ruthenium zirconium nitride (Ru2ZrN3) [I4/mmm] by GGA-PBEsol => volume of the unit cell 123.7 Å³, number of atoms in the cell 12
thulium platinum silicide (TmPt2Si2) [I4/mmm] by r²SCAN => volume of the unit cell (10 atoms) 168.1 Å³, volume per atom 16.81 Å³
NbP [P-6m2] by revPBE => volume of the unit cell (2 atoms) 32.34 Å³
intermetallic LaYAgAl [P4mm] by r2SCAN+SOC => volume of the unit cell (4 atoms) 102.4 Å³, volume per atom 25.61 Å³
Cs5NpS6 [C2/m] by r2SCAN+rVV10 => volume of the unit cell 854.2 Å³, number of atoms in the cell 24
Mo2SiGe [Pmmm] by r²SCAN => volume of the unit cell 59.43 Å³, number of formula units Z 1
indium gallium aluminum sulfide (In2GaAlS4) [I-4] by r²SCAN => volume of the unit cell 395.6 Å³, number of formula units Z 2
thorium tin nitride (ThSnN) [P4/nmm] by r2SCAN+rVV10 => volume of the unit cell (6 atoms) 137.4 Å³, volume per atom 22.90 Å³